At the PET-MAD-S 1.6 (machine-learned potential) level, Sc₂Pd₂AgAu in Amm2 shows a unit cell volume of 211.1 Å³ and a number of atoms in the cell of 12. At the HISS level, Mg4Pt2PdAg in R-3m shows a volume of the unit cell (hexagonal axes) of 388.8 Å³ and a number of formula units Z of 3. According to r2SCAN, RhNiSi₄ in R3̄m has a volume of the conventional unit cell (hexagonal axes) of 251.6 Å³, a number of atoms in the cell of 18 and a volume per atom of 13.98 Å³. At the r2SCAN level, Fe₂CoNiSb₈ in P1̄ shows a unit cell volume (Z = 1) of 246.8 Å³ and a volume per atom of 20.57 Å³. According to r2SCAN, FrCsPtH2 in P4/mmm has a volume of the unit cell of 271.1 Å³ and a number of formula units Z of 2. At the r2SCAN level, KLiCdO₂ in C2/m shows a unit-cell volume (20 atoms) of 305.1 Å³. At the r2SCAN level, NaPaGeO₅ in C2/c shows a unit cell volume (32 atoms) of 484.8 Å³. At the SCAN+rVV10 level, L12 MnPt₃ in Pm3̄m shows a conventional cell volume of 57.43 Å³ and a number of formula units Z of 1. At the HSE06 level, Zn₈Se₇S in C2 shows a conventional cell volume of 727.4 Å³ and a number of formula units Z of 2. According to PBEsol, NaCl-type copper monoxide has a cell volume V of 72.92 Å³ and a number of atoms in the cell of 8. According to optB86b-vdW, GaAlNSb in P222₁ has a cell volume of 149.6 Å³, a number of atoms in the cell of 8 and a volume per atom of 18.70 Å³. At the LAK level, Na₃MoO₄Cl in P4/nmm shows a unit cell volume (18 atoms) of 287.8 Å³ and a volume per atom of 15.99 Å³.